Computed values

r²SCAN gives the (1 0 0) facet of MgTaCoIr in F-43m (terminated by a half-occupied layer of CoIr, with MgTa beneath) a m$_{loc}$ of the uppermost Co sites of 1.64 Bohr magnetons.
r2SCAN+U predicts that the (0 1 0) facet of SrNi$_{2}$(PO$_{4}$)$_{2}$ in P-1 (NiO-terminated, with O, O, P and O beneath) has a m$_{loc}$ of the uppermost Ni sites of 1.64 Bohr magnetons.
r2SCAN+U gives the (0 1 -1) facet of rhodonite (MnSiO$_{3}$) in P-1 (terminated by a half-occupied layer of O, with Mn (out of MnO), O (out of MnO), a half-occupied layer of O and Si beneath) a m$_{loc}$ of the uppermost Mn sites of 4.03 Bohr magnetons.
r2SCAN+U gives the (1 1 0) facet of BaNiF$_{4}$ in Cmc2$_{1}$ (F-terminated, with Ni beneath) a m$_{loc}$ of the uppermost Ni sites of 1.67 Bohr magnetons.
r²SCAN predicts that the (110) surface of TiVN2 in P4/mmm (ending in TiVN2 over TiVN2) has a m$_{loc}$ of the uppermost V sites of 1.27 Bohr magnetons.
r²SCAN predicts that the (103) surface of ErMn2Si2 in I4/mmm (ending in Mn over Si) (remark: 4f moments left out) has a m$_{loc}$ of the uppermost Mn sites of 3.53 Bohr magnetons.
r²SCAN gives the (1 0 1) facet of zircon-type YCrO$_{4}$ (Y-terminated, with 2 O beneath) a m$_{loc}$ of the uppermost Cr sites of 0.83 Bohr magnetons.
r²SCAN predicts that the (1 0 -1) facet of YIrO$_{4}$ in P2$_{1}$/c (terminated by 2 O, with O beneath) has a m$_{loc}$ of the uppermost Ir sites of 0.10 Bohr magnetons.